Computed values

TlClO3 (R3m)
functional: DFT (r2SCAN)
highest longitudinal piezoelectric constant e: 0.57 C/m2
highest longitudinal piezoelectric charge constant d: 38.5 pC/N
maximum shear piezoelectric coefficient d: 34.1 pC/N
magnitude of the hydrostatic piezoelectric coefficient dh: 20.2 pC/N
maximum longitudinal piezoelectric voltage coefficient g33*: 330 mV m/N
maximum piezoelectric coupling k² for the thickness mode: 12.6 %

AlCuSe4Zn2 (I-42m)
functional: DFT (r2SCAN)
highest longitudinal piezoelectric constant e: 0.05 C/m2
highest longitudinal piezoelectric charge constant d: 0.5 pC/N
maximum shear piezoelectric coefficient d: 1.1 pC/N
magnitude of the hydrostatic piezoelectric coefficient dh: 0.0 pC/N
maximum longitudinal piezoelectric voltage coefficient g33*: 6.6 mV m/N
maximum piezoelectric coupling k² for the thickness mode: 0.0 %

Ni2FeSbO6 (R3)
functional: r²SCAN+U and HSE06
highest longitudinal piezoelectric constant e: 0.64 C/m2
highest longitudinal piezoelectric charge constant d: 3.1 pC/N
maximum shear piezoelectric coefficient d: 6.2 pC/N
magnitude of the hydrostatic piezoelectric coefficient dh: 0.8 pC/N
maximum longitudinal piezoelectric voltage coefficient g33*: 27.4 mV m/N
maximum piezoelectric coupling k² for the thickness mode: 1.1 %

CaGeN2 (I-42d)
functional: DFT (r2SCAN)
highest longitudinal piezoelectric constant e: 1.72 C/m2
highest longitudinal piezoelectric charge constant d: 46.3 pC/N
maximum shear piezoelectric coefficient d: 228 pC/N
magnitude of the hydrostatic piezoelectric coefficient dh: 0.0 pC/N
maximum longitudinal piezoelectric voltage coefficient g33*: 180 mV m/N
maximum piezoelectric coupling k² for the thickness mode: 9.5 %